We ran PET-OMAD-S (machine-learned potential) on In3Ga3P2As4 in P3m1 (+0.8% biaxial strain parallel to (11-20)) and found that its total energy per atom referenced to zero strain is 1.204 meV atom⁻¹ and its mean in-plane stress (negative in compression) is 0.963 GPa.
We ran r2SCAN on Ti2CrNi9 in P4/mmm and found that its Cr NQCC (absolute value) is 1.56 MHz and its highest ν_NQR(Cr) is 0.781 MHz.
We ran r²SCAN with spin–orbit coupling on HfCrSi in P-62m and found that its MCA constant is -1.20 MJ/m³, its E_MAE is -0.35 meV per magnetic atom and its net spin magnetization is 0.45 T.
We ran r2SCAN on YMgPt6 in P4/mmm and found that its worst-axis resistivity scaling figure of merit ρ_0 × λ is 11.3 ×10⁻¹⁶ Ω m².
We ran r2SCAN on WCrMn2Fe2Al2 in P-4m2 and found that its Cr-projected spin moment magnitude from a calculation with spin-orbit coupling is 2.95 μ_B, its Mn-projected spin moment magnitude from a calculation with spin-orbit coupling is 3.26 μ_B and its Fe-projected spin moment magnitude from a calculation with spin-orbit coupling is 2.60 μ_B.
We ran r²SCAN with HSE06 band edges on the Co3Bi–a-ZrO2 interface (remark: a learned potential made the glass; doubtful) and found that its hole barrier height is 3.546 eV.
We ran HSE06 on HfTaCr4 in F-43m and found that its atomic volume is 13.9 Å³/atom.
We ran r²SCAN+rVV10 on the AgMg2InSe4(110) surface in Cm (Se termination above Mg, from the bulk band edges) and found that its E_vac − E_CBM is 4.45 eV.
We ran LDA on CaIn3 in Pm-3m and found that its lowest q = 0 optical phonon frequency ν_opt (minus sign if imaginary) is 77.96 cm⁻¹.
We ran PBEsol on MgTi2Mo in P4/mmm and found that its unit-cell edge length a is 3.214 Å, its c is 6.691 Å, its mass per unit volume is 5.189 g/cc and its mean nearest-neighbour distance is 2.749 Å.
When C2H9N4O4As in Cc is calculated with rVV10, the atomic volume is 9.3 Å³/atom.
We ran MACE-MPA-0 (machine-learned potential) on Ca5Ir3S12 in P-62m (under uniaxial strain of -0.8% in the [1-100] direction) and found that its atomic volume is 20.8 Å³/atom.